First-principles data

[PBE] HoMo6S8 (R-3) (remark: 4f moments left out): net moment per formula unit = 0.00 μB
[HSE06] triclinic Rh2CoNi5Ag4 (P1, no. 1) (remark: another spin order may be lower): net magnetic moment = 7.83 μB per formula unit
[r2SCAN+rVV10] Hg2PaBr4 (C2/m): net magnetic moment = 0.00 μB/formula unit
[r2SCAN] Mn6Ge2P (P-62m): magnetic moment per formula unit = 17.76 μB
[r2SCAN] CuGe3Si (P-3m1): total magnetic moment = 0.00 μB/formula unit
[HSE06] hexagonal tantalum pentoxide (P6/mmm, no. 191): net moment per formula unit = 0.00 μB
[r2SCAN+D3] D03 trimanganese silicide: magnetic moment = 1.0 μB per formula unit
[r2SCAN] Cr2CoPd9 (P4/mmm): magnetic moment = 0.00 μB/formula unit
[PBEsol] La4N2F (R-3m): magnetic moment = 0.00 μB per formula unit
[DSH] rhombohedral ScFeB2O6 (R-3, no. 148) (remark: not the ground state): total magnetic moment = 5.0 μB per formula unit
[r2SCAN] Sc3FeC4 (Immm): net magnetic moment = 1.82 μB/formula unit
[r2SCAN] monoclinic FeB3 (C2/m, no. 12) (remark: the magnetic order is undecided): magnetic moment = 0.00 μB/formula unit